formula, symmetry, system, theory, result
N₄NaTiZr₂, Cmmm, -, DFT (r2SCAN), shear modulus 165.1 GPa; Young's modulus 398 GPa
Cl₂HLu, P6₃/mmc, -, rev-vdW-DF2, density 5.55 g/cm³
CdI2-type hafnium diselenide, -, "two-dimensional crystal, 1L", PBE+D3(BJ), cleavage energy 0.43 J/m²
NaO₃Pa, R3̄, -, DFT (r2SCAN), "highest vibration at Γ, without the longitudinal shift 668 cm⁻¹; strongest Raman line between 120 and 400 cm⁻¹ 309 cm⁻¹; scattering efficiency of the strongest Raman line between 120 and 400 cm⁻¹ 194.2 10⁻⁹ per cm and steradian; scattering efficiency of all the Raman lines between 120 and 400 cm⁻¹, longitudinal ones aside 247.2 10⁻⁹ per cm and steradian; share of the strongest Raman line between 120 and 400 cm⁻¹ in the spectrum's area 46 %"
tetragonal silver(I) iodide, P4/nmm, -, "strained cells' levels (r²SCAN, without spin-orbit coupling)", holes' deformation potential 3.3 eV
AsB₂Sb, P4̄m2, "+3.6% (001) biaxial strain, out-of-plane dimension fixed", DFT (PBEsol), lowest optical phonon at the zone centre (negative if imaginary) 153.8 cm⁻¹
ScTeCl, Cccm, -, r²SCAN+rVV10, static dielectric constant 15.0
Cu₂TaTi, Pmmm, -, DFT (r2SCAN), lowest optical phonon at the zone centre (negative if imaginary) 116.5 cm⁻¹